GaAs with 1.3×10¹⁴ cm⁻³ Ge at +0.315% strain | effective-mass theory with HSE06 parameters and dopant level, in ionisation statistics | freeze-out temp. 47.5 K